## non-crystalline Al28.6Mg8.2Ti4.1O59.2
r2SCAN results
remark: a learned potential made the glass
ε(0): 9.373

## orthorhombic MgHg2Se2S (Cmc2_1, #36), temperature: 300
PBEsol results
phonon contribution to the thermal conductivity along c at 300 K (Peierls–Boltzmann equation, GGA-PBEsol): 0.87 W/mK

## hexagonal Ta4ZnGeC2 (P-6m2, #187)
r2SCAN results
D(EF) with spin-orbit interaction: 0.39 per eV per atom

## Tc(CO)3(OH)·H2O (I-4)
r2SCAN+rVV10 results
convex hull distance ΔE_hull: 107 meV atom⁻¹
cohesive energy (E_coh): 5.23 eV atom⁻¹
crystallographic density Dx: 2.51 g/cm3

## 2D heterostructure LaOCl/GeSe
HSE06 with r2SCAN's spin-orbit shift results
calculated Eg(GeSe): 1.82 eV
calculated Eg(LaOCl): 5.90 eV

## monoclinic La2YHfN4 (P2/m, #10)
r2SCAN results
second-order elastic constant C44: 112 GPa
second-order elastic constant C55: 106 GPa
second-order elastic constant C66: 104 GPa
second-order elastic constant C15: -6.4 GPa
second-order elastic constant C25: 8.2 GPa
second-order elastic constant C35: -3.4 GPa

## NbMoCN (P-6m2)
optB88-vdW results
average DOS within approximately ±0.2 eV of the Fermi level: 0.332 states/eV per atom

## orthorhombic Ir4Cu2B3 (Amm2, #38)
r2SCAN results
shear modulus G: 107 GPa
Young's modulus E: 283 GPa
Poisson ratio: 0.32
crystallographic density Dx: 15.2 g/cm3
K: 261 GPa
AU: 0.41

## triclinic BaCo2SbF8 (P-1, #2)
HSE06 results
maximum absolute local magnetic moment on Co (atomic-sphere integration): 2.35 Bohr magnetons

## rhombohedral ZrNBr (R-3m, #166), at T = 300 K
r2SCAN+rVV10 results
phonon frequency below which 50% of the heat is carried: 75 cm⁻¹
phonon frequency below which 90% of the heat is carried: 162 cm⁻¹

## V3Mo2Ru (Cmmm)
r2SCAN results
shear modulus G: 103 GPa
Young's modulus E: 272 GPa
Poisson ratio: 0.32
crystallographic density Dx: 8.84 g/cm3
K: 251 GPa
AU: 0.51

## orthorhombic ordered Cs0.5Rb0.5NaTiO3 (Amm2, #38), ε_[100] = +2.4%, uniaxial
PBE0-1/3 results
calculated minimum direct energy gap: 6.981 eV

## β-Si3N4 (P6_3/m, #176), Sn_{Si} defect
PBE0 results
(0/2-) defect level above the top of the valence band: 4.66 eV

## Sb2S2Te, ultrathin sheet, bilayer, parallel stacking, S over Te
HSE06+D3 results
conduction band minimum below the vacuum level: 4.7 eV

## tetragonal AgMg2InS4 (I-42m, #121), at T = 300 K
r2SCAN results
phonon frequency below which 50% of the heat is carried: 35 cm⁻¹
phonon frequency below which 90% of the heat is carried: 131 cm⁻¹

## tetragonal Rb2CdCl2F2 (I4/mmm, #139)
r2SCAN+rVV10 results
V/N: 23 Å³ per atom

## hexagonal HfNbB4 (P6/mmm, #191)
r2SCAN results
remark: metallic, and in good metals electrons carry most of the heat
Wiedemann–Franz electronic thermal conductivity at 300 K: 110 W/mK
bulk/shear modulus ratio: 1.18
speed of longitudinal sound waves: 8.03 km s⁻¹
transverse sound velocity: 5.07 km s⁻¹
Debye velocity: 5.58 km s⁻¹
Debye temperature: 783 K
minimum lattice thermal conductivity: 2.2 W/mK

## tetragonal NiCoTeO6 (P4_2nm, #102)
PBEsol+U results
electronic part of the relative permittivity (εel): 12.0
ionic part of the relative permittivity: 8.87
refractive index: 3.46
optical anisotropy Δn: 0.110
optical reflectivity at photon energies below Eg: 0.304
αe: 17.0 Å³ per formula unit

## tetragonal SrMg2PtCd (I4mm, #107)
PBEsol results
minimum optical phonon frequency ω_min at the Γ point (imaginary modes negative): 70.99 cm⁻¹
ρph(300 K) in the ab plane: 15.18 μΩ·cm
phonon contribution to the c-axis resistivity at 300 K: 13.35 μΩ·cm
total EPC strength λ: 0.317
average distance an electron travels between collisions at 300 K: 10.61 nm

## rhombohedral Ti3MoIr4 (R-3m, #166)
r2SCAN results
V/N: 15 Å³ per atom

## BaSi2O5 (Pnma), interstitial O, in the growth that favours it most
r2SCAN with HSE06 band edges results
formation energy E_f of the defect with charge +1 for a Fermi level at the top of the valence band: 1.23 eV
formation energy E_f of the defect with charge 0 for a Fermi level at the top of the valence band: 2.51 eV
formation energy E_f of the defect with charge -1 for a Fermi level at the top of the valence band: 5.56 eV
formation energy E_f of the defect with charge -2 for a Fermi level at the top of the valence band: 8.92 eV

## orthorhombic Rb2HfSe3 (Cmcm, #63)
r2SCAN+rVV10 results
me*: 0.61 m₀

## hexagonal Pu3PtIn3Ge2 (P-62m, #189)
r2SCAN results
magnetic moment on the plutonium atom: 5.10 Bohr magnetons
magnetic moment on the platinum atom: 0.04 Bohr magnetons
magnetic moment on the germanium atom: -0.10 Bohr magnetons

## Tl3SbS3 (R3m), Se on S's site, in the growth that favours it most
r2SCAN+rVV10 with HSE06 band edges results
remark: further charges may be stable
formation energy ΔEf with the Fermi level at the center of the bandgap: 0.05 eV

## Sc2Cr4Al3C3 (C2/c), (110) surface, ending in C over Sc and, on the other side, ending in Sc over Al
r2SCAN results
average surface formation energy: 2.31 J/m^2
directionally averaged mean tensile surface stress f: 0.8 N/m

## orthorhombic LaNi2Ge (Cmcm, #63), +0.8% (001) biaxial strain
HSE06 results
average DOS within approximately ±0.2 eV of the Fermi level: 0.525 states/eV per atom

## zircon-type ErCrO4
r2SCAN results
remark: 4f moments left out
magnetic moment: 0.2 μB per atom

## orthorhombic Hg2In2ClF (Pmc2_1, #26)
r2SCAN+rVV10 results
ρλ product along the least favorable axis: 873 ×10⁻¹⁶ Ω m²

## non-crystalline SiN:H (34 at.% Si, 28 at.% N and 38 at.% H, density 1.779 g/cm³)
r2SCAN results
remark: a learned potential made the glass
ε(0): 4.949

## BeSb2O6 (P42/mnm)
r2SCAN shifted to the HSE06 gap results
n∞: 1.94
electronic part of the relative permittivity (εel): 3.78
real part of the complex refractive index at 589 nm: 1.98
optical anisotropy Δn in the long-wavelength limit: 0.086
birefringence value (Δn) at λ = 589 nm: 0.085
Abbe number (νd): 41

## orthorhombic Ba2ZnAs2 (Ibam, #72)
r2SCAN+rVV10 results
shortest Zn–As bond length: 2.58 Å
shortest Ba–Zn bond length: 3.25 Å

## orthorhombic BaCl2 (Pnma)
r2SCAN with spin–orbit coupling results
electronic band gap at the r2SCAN+SOC level: 5.46 eV